[r2SCAN meta-GGA] Y3Mg3Zn2Ga (space group P-62m): absorption of a small sphere in water (400 to 700 nm) = 20 μm²/μm³, absorption of a small sphere in water (700 to 1350 nm) = 4.8 μm²/μm³
[r2SCAN meta-GGA] YPt7P2 (space group I4/mmm): absorption of a small sphere in water (400 to 700 nm) = 12 μm²/μm³, absorption of a small sphere in water (700 to 1350 nm) = 4.5 μm²/μm³
[r2SCAN meta-GGA] BaZnInSn2 (space group I-4m2): absorption of a small sphere in water (400 to 700 nm) = 13 μm²/μm³, absorption of a small sphere in water (700 to 1350 nm) = 4.0 μm²/μm³
[r2SCAN meta-GGA] ZnGaAl2 (space group P63/mmc): absorption of a small sphere in water (400 to 700 nm) = 2.6 μm²/μm³, absorption of a small sphere in water (700 to 1350 nm) = 0.71 μm²/μm³
[r2SCAN meta-GGA] LaHfZrN3 (space group P21/m): absorption of a small sphere in water (400 to 700 nm) = 16 μm²/μm³, absorption of a small sphere in water (700 to 1350 nm) = 10 μm²/μm³
[r²SCAN+rVV10] Ta2MoSe6 (space group C2/m): absorption of a small sphere in water (400 to 700 nm) = 11 μm²/μm³, absorption of a small sphere in water (700 to 1350 nm) = 5.6 μm²/μm³
[r2SCAN meta-GGA] MgHfRuIr (space group F-43m): absorption of a small sphere in water (400 to 700 nm) = 16 μm²/μm³, absorption of a small sphere in water (700 to 1350 nm) = 7.0 μm²/μm³
[r2SCAN meta-GGA] Ca4RhAu (space group C2/c): absorption of a small sphere in water (400 to 700 nm) = 35 μm²/μm³, absorption of a small sphere in water (700 to 1350 nm) = 6.5 μm²/μm³
[r2SCAN meta-GGA] YMnFeB2 (space group I-4m2): absorption of a small sphere in water (400 to 700 nm) = 16 μm²/μm³, absorption of a small sphere in water (700 to 1350 nm) = 6.3 μm²/μm³
[r²SCAN+rVV10] AuGaTe2 (space group Ibam): absorption of a small sphere in water (400 to 700 nm) = 5.9 μm²/μm³, absorption of a small sphere in water (700 to 1350 nm) = 0.51 μm²/μm³
[r2SCAN meta-GGA] Chevrel-type CdMo6S8: absorption of a small sphere in water (400 to 700 nm) = 9.6 μm²/μm³, absorption of a small sphere in water (700 to 1350 nm) = 2.5 μm²/μm³
[r2SCAN meta-GGA] Ba3AlSb2O9 (space group P-3m1): absorption of a small sphere in water (400 to 700 nm) = 4.9 μm²/μm³, absorption of a small sphere in water (700 to 1350 nm) = 18 μm²/μm³